Simulation summary

Task: estimate the r2SCAN+U result for rhombohedral WMnMg2O6 (space group #146).
Answer: unit cell volume (hexagonal axes) 326.1 Å³, number of atoms in the cell 30 and volume per atom 10.87 Å³

Task: estimate the r2SCAN+rVV10 result for triclinic CePbLi2Cl8 (space group #2).
Answer: conventional cell volume (12 atoms) 323.6 Å³ and volume per atom 26.97 Å³

Task: estimate the PET-OMat-S (machine-learned potential) result for tetragonal SnAl2BaO6 (space group #123).
Answer: volume of the unit cell 111.5 Å³ and number of formula units Z 1

Q: What does r²SCAN give for hexagonal IrRuMg4Si2 (space group #187)?
A: The volume of the unit cell (8 atoms) is 134.2 Å³.

Task: estimate the PBE result for ScMnCo (space group Amm2) (remark: doubtful).
Answer: cell volume V 332.3 Å³ and number of atoms in the cell 24

Task: estimate the HSE06 result for monoclinic Sc4PAsSb2 (space group #10).
Answer: cell volume V 177.8 Å³, number of formula units Z 1 and volume per atom 22.22 Å³

Q: What does r2SCAN+rVV10 give for rhombohedral Al4CuPd2 (space group #166)?
A: The cell volume (hexagonal axes, Z = 3) is 314.2 Å³.

Q: What does r2SCAN+rVV10 give for tetragonal YNaRb2F6 (space group #87)?
A: The cell volume V is 336.4 Å³, the number of atoms in the cell is 20 and the volume per atom is 16.82 Å³.

Task: estimate the EAM (force field) result for cubic Ag3Pt (space group #221).
Answer: unit cell volume 63.72 Å³ and number of formula units Z 1

Q: What does r²SCAN give for rhombohedral In7PAs6 (space group #160)?
A: The unit-cell volume (hexagonal axes, 42 atoms) is 1180 Å³.

Q: What does PBEsol give for β-AgMgSb (space group #129)?
A: The unit-cell volume is 130.2 Å³ and the number of formula units Z is 2.

Task: estimate the r2SCAN+SOC result for tetragonal Ag2BaSb2 (space group #129).
Answer: cell volume 272.9 Å³ and number of atoms in the cell 10

Q: What does r²SCAN give for hexagonal Gd2O3 (space group #164)?
A: The unit cell volume is 70.95 Å³ and the number of formula units Z is 1.

Q: What does r2SCAN+rVV10 give for rhombohedral SnCsBSe3 (space group #146)?
A: The unit cell volume (hexagonal axes, Z = 3) is 562.0 Å³ and the volume per atom is 31.22 Å³.

Task: estimate the r²SCAN result for tetragonal Ti2La3N6 (space group #139).
Answer: volume of the conventional unit cell (Z = 2) 320.1 Å³

Task: estimate the PBE result for AgCuAs2Se2 (space group Pmn21).
Answer: conventional cell volume (Z = 2) 290.7 Å³

Q: What does r2SCAN+rVV10 give for hexagonal NaRb2As (space group #194)?
A: The unit-cell volume is 280.2 Å³, the number of atoms in the cell is 8 and the volume per atom is 35.03 Å³.

Task: estimate the PBEsol result for cubic PbCdAg2 (space group #216).
Answer: unit cell volume (Z = 4) 332.6 Å³ and volume per atom 20.79 Å³

Task: estimate the HSE06 result for monoclinic Mo2Zn3O9 (space group #11).
Answer: unit cell volume 421.1 Å³ and number of formula units Z 2

Q: What does HSE06 give for monoclinic WMg3N4 (space group #8)?
A: The unit cell volume (112 atoms) is 1443 Å³ and the volume per atom is 12.88 Å³.

Q: What does MS2 give for trigonal Be2Na2RbCsF8 (space group #143)?
A: The unit cell volume is 239.7 Å³ and the number of formula units Z is 1.

Task: estimate the PBEsol result for YRu2Li3 (space group P6/mmm).
Answer: cell volume 94.66 Å³ and number of atoms in the cell 6

Q: What does r2SCAN+U give for monoclinic CuO (space group #15)?
A: The cell volume V is 1288 Å³, the number of formula units Z is 64 and the volume per atom is 10.06 Å³.

Task: estimate the r2SCAN+U+rVV10 result for rhombohedral In2MnCaCl6 (space group #148).
Answer: unit-cell volume (hexagonal axes, 30 atoms) 804.9 Å³

Task: estimate the optB88-vdW result for monoclinic Sr6Te3S2Se (space group #5).
Answer: conventional cell volume (Z = 2) 791.4 Å³ and volume per atom 32.98 Å³

Task: estimate the PBEsol result for L10 PtFe (space group P4/mmm).
Answer: unit-cell volume (Z = 1) 26.80 Å³ and volume per atom 13.40 Å³

Task: estimate the PBEsol result for CsInI2 (space group C2/c).
Answer: unit-cell volume 779.4 Å³, number of atoms in the cell 16 and volume per atom 48.71 Å³

Task: estimate the r²SCAN result for orthorhombic PdSiS (space group #29).
Answer: unit cell volume (12 atoms) 197.4 Å³ and volume per atom 16.45 Å³

Task: estimate the r2SCAN+D4 result for orthorhombic SiNF (space group #29).
Answer: cell volume V 136.9 Å³ and number of atoms in the cell 12

Q: What does PBEsol give for monoclinic ZnMg3Te4 (space group #8)?
A: The unit cell volume (16 atoms) is 512.1 Å³.

Task: estimate the r²SCAN result for Ni2SnTe (space group P-6m2).
Answer: volume of the unit cell (Z = 1) 69.60 Å³

Q: What does PBEsol give for tetragonal Ta2PdO6 (space group #113)?
A: The unit cell volume is 213.8 Å³, the number of atoms in the cell is 18 and the volume per atom is 11.88 Å³.